Calculated properties

Within rSCAN, MgC2 [I4/mmm] is found to have a volume of the conventional unit cell (Z = 2) of 72.76 Å³.

rock-salt ZrN [Fm-3m, #225] was studied in PW91, where its conventional cell volume equals 97.01 Å³ and its number of formula units Z equals 4.

Within MACE-MPA-0 (machine-learned potential), tetragonal Al2NiNb [I-4m2, #119] is found to have a conventional cell volume of 119.3 Å³, a number of atoms in the cell of 8 and a volume per atom of 14.91 Å³.

Within HSE, orthorhombic ordered Cd0.25Hg0.75Te [Pmm2, #25] is found to have a unit cell volume (8 atoms) of 282.7 Å³ and a volume per atom of 35.34 Å³.

Within PET-OMAD-S+D3(BJ) (machine-learned potential), trigonal Al5InAs6 [P3m1, #156] is found to have a unit-cell volume (Z = 1) of 276.5 Å³.

Within MS-PBEl, tetragonal CaLi2OTe [P4/mmm, #123] is found to have a volume of the unit cell of 89.95 Å³ and a number of formula units Z of 1.

Within r²SCAN, La4SiSbS2 [Imma] is found to have a volume of the conventional unit cell of 932.9 Å³ and a number of formula units Z of 4.

trigonal Ba10As6O26 [P-3, #147] was studied in r²SCAN, where its unit-cell volume (Z = 1) equals 735.8 Å³.

cubic SnFe4Hf [F-43m, #216] was studied in r²SCAN, where its volume of the conventional unit cell equals 352.8 Å³ and its number of formula units Z equals 4.

Within r2SCAN-L, tetragonal CoPdHfSi2 [I-4m2, #119] is found to have a volume of the conventional unit cell of 144.1 Å³ and a number of atoms in the cell of 10.

Within r²SCAN, Al2Se2S [P1] is found to have a unit cell volume of 241.9 Å³ and a number of atoms in the cell of 10.

orthorhombic Co2Cr [Cmcm, #63] was studied in MACE-MPA-0 (machine-learned potential), where its unit cell volume equals 127.7 Å³ and its number of atoms in the cell equals 12.

trigonal AlGaP2 [P3m1, #156] was studied in GFN1-xTB (tight binding), where its cell volume V equals 87.70 Å³ and its number of formula units Z equals 1.

Within B3LYP, ZnIn2Se4 [P-42m] is found to have a cell volume V (Z = 1) of 204.6 Å³.

triclinic C14H13N3O4S [P-1, #2] was studied in r2SCAN+rVV10, where its cell volume V (Z = 2) equals 660.1 Å³ and its volume per atom equals 9.430 Å³.

Within r²SCAN, tetragonal AlMg3Ca4 [P4/mmm, #123] is found to have a volume of the conventional unit cell (8 atoms) of 237.9 Å³.

Ag2Cu2TiSe4 [I-42m] was studied in HSE, where its cell volume (18 atoms) equals 413.1 Å³.

Within GGA-PBEsol, orthorhombic ZrTiSe4 [Imma, #74] is found to have a unit cell volume of 552.7 Å³, a number of formula units Z of 4 and a volume per atom of 23.03 Å³.

monoclinic V2HfSe6 [C2/m, #12] was studied in optPBE-vdW, where its volume of the conventional unit cell equals 415.0 Å³ and its number of atoms in the cell equals 18.

tetragonal Zn2Pd3Nb [P4/mmm, #123] was studied in r²SCAN, where its volume of the unit cell (Z = 1) equals 87.77 Å³.

tetragonal ordered Y2Hf0.5Ti0.5IrSi2 [I-42m, #121] was studied in r²SCAN, where its unit cell volume (24 atoms) equals 474.4 Å³ and its volume per atom equals 19.77 Å³.

Cu6TaNbTe8 [P-42m] was studied in GGA-PBEsol, where its conventional cell volume equals 402.2 Å³, its number of formula units Z equals 1 and its volume per atom equals 25.14 Å³.

Within r2SCAN+rVV10, C15H18O4S [P-1] is found to have a unit cell volume of 658.2 Å³ and a number of atoms in the cell of 76.

KRh6B3 [P-62m] was studied in r²SCAN, where its cell volume V (10 atoms) equals 169.2 Å³ and its volume per atom equals 16.92 Å³.